formula; space group; system; experiment; method; result
ZrSnS4 (zirconium tin sulfide); -; neutral antisite Sn on the Zr sublattice in a sheet, 36-atom supercell; -; PBEsol; ionization potential 6.61 eV
aluminum tantalate; #12; start: r²SCAN; -; GW (G₀W₀@r2SCAN); theoretical electronic band gap 6.71 eV
Sr2ThH8 (strontium thorium hydride); #71; -; -; r2SCAN; "rms vibrational amplitude of H in the a direction at 298 K 0.156 Å; H rms displacement from equilibrium along b, ⟨u_b²⟩^(1/2), at 298 K 0.158 Å; root-mean-square displacement of hydrogen along the c axis at 298 K 0.159 Å"
chromium niobate; #109; -; CrNbO4 (P42/mnm): static permittivity = 22 (ceramic, at 4 GHz); r2SCAN+U and HSE06; ε(0) 52.4
Fe3Al2 intermetallic; #43; -; -; r2SCAN; "ħω_p 4.10 eV; Fermi-surface rms average of vF 4.10 ×10⁵ m/s; resistivity–mean free path product (ρλ) 16.5 ×10⁻¹⁶ Ω m²; plasma frequency along the direction where it is lowest 3.88 eV; largest principal value of ωp 4.42 eV; figure of merit ρλ along the optimal transport axis 13.9 ×10⁻¹⁶ Ω m²"
monoclinic WNb12O33; -; -; -; r2SCAN with the gap of HSE06, with independent particles; "Im(ñ) of the film at 248 nm 0.58; refractive index n of the film at 248 nm 3.01"
RbCsGeOS2; #12; -; -; r2SCAN+rVV10; "electric field gradient (EFG) Vzz at cesium nuclei 8.16 ×10²¹ V/m²; EFG asymmetry (Cs) 0.84; unsigned quadrupole coupling constant (QCC) of Cs 0.677 MHz; frequency of the uppermost Cs NQR line 0.134 MHz; electric field gradient (EFG) Vzz at rubidium nuclei 3.81 ×10²¹ V/m²; EFG asymmetry (Rb) 0.27"
cubic GaN (110) on top of cubic Si (110); -; -; -; r2SCAN+rVV10; "ideal work of separation (W_sep) 2.80 J m-2; shortest distance across the interface 1.78 Å; interface dipole (ID) -0.759 eV"